AgAs₄Bi₆O₂₀ in P-1; r²SCAN; unit cell volume: 447.9 Å³; number of atoms in the cell: 31
Cs2Y2MgCdSe6 in Amm2; PBEsol; volume of the unit cell (24 atoms): 732.6 Å³
Al₂IrNb in I-4m2; MACE-MPA-0 (machine-learned potential); conventional cell volume: 123.7 Å³; number of formula units Z: 2; volume per atom: 15.46 Å³
PbIn4Te3 in I4/mcm; r²SCAN+rVV10; volume of the conventional unit cell: 982.7 Å³; number of formula units Z: 4
Mo3Ag in Immm; r²SCAN; volume of the unit cell: 128.0 Å³; number of formula units Z: 2
Al₂As₄BeGe₂ in C2; r²SCAN+rVV10; cell volume (144 atoms): 3074 Å³; volume per atom: 21.35 Å³
CdCuS₂ in P3m1; PET-MAD-S 1.6 (machine-learned potential); unit-cell volume (Z = 2): 167.9 Å³
Ge₂HgS₈Zn₃ in C2; r²SCAN; cell volume V (28 atoms): 622.7 Å³; volume per atom: 22.24 Å³
MoO₆Te in P2/c; r²SCAN+U; volume of the unit cell (Z = 4): 385.9 Å³
NbSi₆TiW in P2; PBEsol; volume of the conventional unit cell (Z = 1): 124.1 Å³
Cr₃Gd₂S₁₂ in P-1; r²SCAN; conventional cell volume (Z = 1): 355.6 Å³
Sc6Tl2InS3 in C2/m; HSE06; unit-cell volume (Z = 2): 500.3 Å³; volume per atom: 20.84 Å³
Nb₅Ru in Cmmm; r²SCAN; cell volume V: 205.2 Å³; number of atoms in the cell: 12
Ca2NdNbO6 in P21; r²SCAN; cell volume (Z = 2): 268.2 Å³
antifluorite K2PtCl6 in Fm-3m; PET-MAD-S 1.6 (machine-learned potential); cell volume (Z = 4): 942.4 Å³
Zn2HfPbO6 in R3; PBEsol; unit cell volume (hexagonal axes, Z = 3): 355.1 Å³; volume per atom: 11.84 Å³
tetragonal PTO in P4mm; PET-OMat-S (machine-learned potential); cell volume V (5 atoms): 70.22 Å³
Ga₉Ni₃Sc₂ in C2/c; r²SCAN; volume of the conventional unit cell (Z = 4): 832.2 Å³
BSb₂Zr₆ in P-62m; r²SCAN; unit-cell volume: 185.7 Å³; number of atoms in the cell: 9
rocksalt sodium fluoride; LDA; volume of the unit cell (8 atoms): 92.37 Å³
Hf₃Si in Pm-3n; r²SCAN; unit cell volume (Z = 2): 155.0 Å³
CsTe₂V in I-4m2; PBE; volume of the unit cell (8 atoms): 306.6 Å³
AlGaInN₆Sc₃ in Cm; MACE-MPA-0 (machine-learned potential); cell volume (Z = 2): 262.5 Å³
LaNi₂Zn₃ in P6/mmm; PBE; cell volume V (Z = 1): 99.72 Å³